Computed values

* orthorhombic Cu1 La1 Si1 Te4 (Ama2): r2SCAN+rVV10 cell volume V 841.7 Å³, number of formula units Z 4
* ZrMn4Al8 (I4/mmm): MACE-MPA-0 (machine-learned potential) unit-cell volume 377.1 Å³, number of formula units Z 2
* monoclinic Cd6 S4 Se1 Te1 (C2): DFT-PBEsol volume of the unit cell (Z = 2) 516.5 Å³
* orthorhombic Mg3 Os6 Ta2 Ti1 (Cmmm): MS0 volume of the unit cell 360.8 Å³, number of formula units Z 2, volume per atom 15.03 Å³
* triclinic Br3 Cd1 Cl3 Rb1 Sb1 (P1): PET-OMat-S (machine-learned potential) cell volume (9 atoms) 332.6 Å³
* NaSrGaF6 (P312): MS-PBEl unit-cell volume 137.5 Å³, number of atoms in the cell 9
* rhombohedral C1 Nb1 Si1 Ti1 (R3m): DFT-PBEsol unit-cell volume (hexagonal axes, Z = 3) 159.8 Å³, volume per atom 13.32 Å³
* 2H-silver: DFT-PBEsol unit-cell volume 33.44 Å³, number of atoms in the cell 2
* rhombohedral Ge4 Se4 Sn1 Te1 (R3m): DFT-r2SCAN volume of the conventional unit cell (hexagonal axes) 764.5 Å³, number of formula units Z 3
* VIrRhCo (Pmmm): DFT-r2SCAN unit cell volume (Z = 1) 50.63 Å³, volume per atom 12.66 Å³
* tetragonal Be1 P2 Th1 (I-42d): r2SCAN+rVV10 volume of the unit cell 300.8 Å³, number of formula units Z 4
* NiAg (P-6m2): EAM (force field) unit cell volume 29.08 Å³, number of formula units Z 1
* rock salt indium antimonide (Fm-3m): DFT-r2SCAN unit cell volume (8 atoms) 225.8 Å³, volume per atom 28.22 Å³
* alpha-tantalum: DFT-HSE06 unit cell volume (2 atoms) 35.98 Å³
* GaZr31N32 (Pm-3m): DFT-r2SCAN conventional cell volume 768.0 Å³, number of atoms in the cell 64
* galaxite (manganese aluminate): DFT-PBEsol (remark: not the ground state) unit cell volume (Z = 8) 550.1 Å³
* monoclinic Ge2 Si4 W3 (C2/m): SevenNet-0 (machine-learned potential) unit-cell volume (Z = 2) 257.5 Å³
* tetragonal At1 Cd2 P1 (I-42d): PET-MAD-S 1.6+D3(BJ) (machine-learned potential) unit-cell volume 521.4 Å³, number of atoms in the cell 16
* tetragonal Bi2 O1 S2 (P4/nmm): r2SCAN+rVV10 cell volume V 216.8 Å³, number of formula units Z 2
* tetragonal Ag2 F2 Se1 Sr2 Te1 (P4mm): DFT-HSE06 volume of the conventional unit cell (Z = 1) 173.0 Å³
* hexagonal Co4 Ga1 Li1 O8 (P63mc): r2SCAN+U cell volume V 247.5 Å³, number of atoms in the cell 28
* hexagonal Ag1 Al1 Y1 (P-6m2): DFT-PBEsol volume of the unit cell 125.5 Å³, number of atoms in the cell 6
* orthorhombic Ag1 W6 (Fmmm): DFT-PBE cell volume V (Z = 4) 460.5 Å³
* tetragonal C1 N1 Nb1 Ti1 (P4/mmm): DFT-PBE cell volume V (Z = 1) 42.34 Å³
* cubic Ag1 Se1 (F-43m): r2SCAN+D3(BJ) cell volume (Z = 4) 202.6 Å³, volume per atom 25.32 Å³
* triclinic B2 La1 O6 Sc1 (P-1): DFT-r2SCAN volume of the unit cell 232.8 Å³, number of formula units Z 2, volume per atom 11.64 Å³
* monoclinic ordered CaRhFeAs0.5P1.5 (C2): DFT-r2SCAN volume of the conventional unit cell 311.9 Å³, number of atoms in the cell 20
* orthorhombic C1 N3 Ti4 (Cmmm): GFN1-xTB (tight binding) volume of the unit cell 149.8 Å³, number of formula units Z 2, volume per atom 9.363 Å³
* orthorhombic Ba1 O4 Tm2 (Cmcm): DFT-r2SCAN conventional cell volume (28 atoms) 423.4 Å³, volume per atom 15.12 Å³
* orthorhombic zinc selenite (Pbca): vdW-DF-cx cell volume 531.6 Å³, number of formula units Z 8, volume per atom 13.29 Å³
* TlBiSe2 (Fd-3m): DFT-r2SCAN unit cell volume (Z = 16) 1911 Å³
* tetragonal Ba1 Cs1 Sb1 (P4/nmm): PET-OMat-S+D3(BJ) (machine-learned potential) unit cell volume 307.5 Å³, number of formula units Z 2